{"formula": "Rb4 Se8 Sm1 Tm3", "sg": "R-3m", "xc": "r²SCAN+rVV10", "remark": "4f levels left out", "calculated band gap [eV]": 2.24}
{"formula": "Cd1 Cl1 O2 Sb1", "sg": "P21/m", "xc": "r2SCAN", "electrons per atom (filled shells, O 2p)": 5.1, "band centre from the valence band top (filled shells, O 2p) [eV]": -3.23, "electrons per atom (filled shells, Cl 3p)": 5.7, "band centre from the valence band top (filled shells, Cl 3p) [eV]": -2.58}
{"formula": "Bi2 Li3 Pu1 S6", "sg": "C2/m", "xc": "r2SCAN", "energy above hull [meV/atom]": 3, "cohesive energy [eV/atom]": 3.72, "density [g/cm³]": 5.60, "formation energy with spin-orbit coupling [eV/atom]": -1.134}
{"formula": "Ba1 Bi2 Pd1", "sg": "Cmcm", "xc": "r2SCAN", "lowest optical phonon at the zone centre (negative if imaginary) [cm⁻¹]": 26.84}
{"formula": "MnSn(BO3)2", "sg": "R-3", "xc": "r²SCAN+U", "quadrupole coupling size (O) [MHz]": 5.10, "highest NQR line (O) [MHz]": 1.42}
{"formula": "O7 Tl2 V3", "sg": "P31c", "xc": "r²SCAN+U", "formation energy [eV per atom]": -2.09}
{"formula": "In2 Mg1 O6 Sn1", "sg": "R3", "xc": "evGW0@r²SCAN", "calculated widest gap near the Fermi level [eV]": 3.433, "calculated gap between filled and empty levels [eV]": 3.433}
{"formula": "In1 Mg3 Rh1", "sg": "Cmcm", "xc": "r2SCAN", "electrons per atom (filled shells, Rh 4d)": 8.8, "band centre from the Fermi level (filled shells, Rh 4d) [eV]": -2.33, "electrons per atom (filled shells, In 5s)": 1.5, "band centre from the Fermi level (filled shells, In 5s) [eV]": -5.94, "electrons per atom (filled shells, In 5p)": 3.1, "band centre from the Fermi level (filled shells, In 5p) [eV]": -2.70}